| Crystal | Symmetry | System | Method | Result |
|---|---|---|---|---|
| Mg3MnO2(BO3)2 | C2/m | (100) surface, ending in O over Mg, O and B | r2SCAN+U | Δz of surface O (positive away from the slab center) -0.05 Å |
| copper hydroxide fluoride | P2₁/c | (100) facet, outermost layer H, subsurface F | r2SCAN+rVV10 | Δz of surface H (positive away from the slab center) 0.00 Å |
| Sr8Cu3In4N5 | Immm | (011) surface, ending in Sr over In | r2SCAN meta-GGA | Δz of surface Sr (positive away from the slab center) 0.04 Å |
| arsenopyrite-type rhodium diphosphide | P2₁/c | (100) facet, outermost layer P, subsurface Rh | r2SCAN meta-GGA | Δz of surface P (positive away from the slab center) -0.12 Å |